{"formula": "YPd3O6", "sg": "No. 65", "xc": "r2SCAN", "mean Bader charge (Y) [e]": 2.27, "mean Bader charge (Pd) [e]": 1.22, "mean Bader charge (O) [e]": -0.99}
{"formula": "Ca3Au7Sn4", "sg": "No. 44", "xc": "r2SCAN", "mean Bader charge (Ca) [e]": 1.45, "mean Bader charge (Au) [e]": -0.71, "mean Bader charge (Sn) [e]": 0.15}
{"formula": "Ti2Fe2Ir2GaAl", "sg": "No. 115", "xc": "r2SCAN", "mean Bader charge (Ti) [e]": 1.50, "mean Bader charge (Fe) [e]": -0.41, "mean Bader charge (Ir) [e]": -2.31, "mean Bader charge (Ga) [e]": 0.40, "mean Bader charge (Al) [e]": 2.07}
{"formula": "Ti5Ga3", "sg": "No. 140", "xc": "r2SCAN", "mean Bader charge (Ti) [e]": 0.98, "mean Bader charge (Ga) [e]": -1.64}
{"formula": "Tl2CaMgCl6", "sg": "No. 12", "xc": "r2SCAN+rVV10", "mean Bader charge (Tl) [e]": 0.78, "mean Bader charge (Ca) [e]": 1.59, "mean Bader charge (Mg) [e]": 1.75, "mean Bader charge (Cl) [e]": -0.82}
{"formula": "ZrNi4Ga3", "sg": "No. 166", "xc": "r2SCAN", "mean Bader charge (Zr) [e]": 1.64, "mean Bader charge (Ni) [e]": -0.56, "mean Bader charge (Ga) [e]": 0.20}
{"formula": "(NH4)2SnP4O13", "sg": "No. 2", "xc": "r2SCAN+rVV10", "mean Bader charge (N) [e]": -1.17, "mean Bader charge (H) [e]": 0.51, "mean Bader charge (Sn) [e]": 2.73, "mean Bader charge (P) [e]": 3.87, "mean Bader charge (O) [e]": -1.53}
{"formula": "MgTiIn2", "sg": "No. 123", "xc": "r2SCAN", "mean Bader charge (Mg) [e]": 1.52, "mean Bader charge (Ti) [e]": 0.83, "mean Bader charge (In) [e]": -1.17}